K2O (Fm-3m) | DFT (PBE) | unit-cell volume (Z = 4) 271.0 Å³
fcc Cu | DFT-LDA | unit-cell volume 43.45 Å³ | number of atoms in the cell 4 | volume per atom 10.86 Å³
aluminum niobium oxide (Al5Nb3O12) (P-3c1) | DFT (r2SCAN) | unit-cell volume (Z = 2) 397.2 Å³
Pb3Fe2F10 (Immm) | DFT (r2SCAN) | unit-cell volume (Z = 2) 432.0 Å³
Nb3Ta3CN2 (P3m1) | DFT (PBEsol) | unit-cell volume 121.0 Å³ | number of formula units Z 1
LaNb3Ga2B4 (Pmmm) | DFT (r2SCAN) | unit-cell volume (10 atoms) 135.5 Å³ | volume per atom 13.55 Å³
intermetallic Ni9Pt (P4/m) | DFT (r2SCAN) | unit-cell volume (10 atoms) 110.8 Å³
K2RbBN2 (I4/mmm) | DFT (r2SCAN) | unit-cell volume 243.6 Å³ | number of atoms in the cell 12
CuLuP2Se6 (P-31c) | r2SCAN+D3(BJ) | unit-cell volume (20 atoms) 476.9 Å³
NbSi (Cmcm) | rMS-RPBEl | unit-cell volume 122.7 Å³ | number of atoms in the cell 8
Si7C (P-43m) | r2SCAN+rVV10 | unit-cell volume 137.8 Å³ | number of atoms in the cell 8
thallium tin arsenide (TlSn2As2) (R-3m) | r2SCAN+rVV10 | unit-cell volume (hexagonal axes, 15 atoms) 399.1 Å³
RbZn4P3 (R-3m) | DFT (r2SCAN) | unit-cell volume (hexagonal axes, 24 atoms) 494.0 Å³ | volume per atom 20.58 Å³
palladium silver antimonide (Pd4Ag3Sb) (I4/mmm) | DFT (r2SCAN) | unit-cell volume (Z = 2) 263.7 Å³
BaGe2O5 (P-1) | SevenNet-0 (machine-learned potential) | unit-cell volume (16 atoms) 211.4 Å³ | volume per atom 13.21 Å³
CaYZn2 (Fm-3m) | rMS-RPBEl | unit-cell volume (16 atoms) 383.6 Å³
IrSbS (Pca21) | DFT (r2SCAN) | unit-cell volume (Z = 4) 224.3 Å³
Li4CuCl5 (P63mc) | r2SCAN+rVV10 | unit-cell volume (20 atoms) 395.2 Å³
Al3InP3As (P3m1) | DFT (r2SCAN) | unit-cell volume 178.9 Å³ | number of formula units Z 1
intermetallic Zr2RhZn (P4/mmm) | DFT (r2SCAN) | unit-cell volume (4 atoms) 72.08 Å³
palladium platinum zinc telluride (PdPtZnTe6) (P312) | MACE-MPA-0 (machine-learned potential) | unit-cell volume (9 atoms) 233.8 Å³
SrSiAs2 (I-42d) | r2SCAN-L | unit-cell volume 407.2 Å³ | number of formula units Z 4 | volume per atom 25.45 Å³
TaSe2H (Cm) | optB88-vdW | unit-cell volume (Z = 2) 139.3 Å³ | volume per atom 17.41 Å³
intermetallic Ba5Pb3 (I4/mcm) | DFT (r2SCAN) | unit-cell volume 1451 Å³ | number of formula units Z 4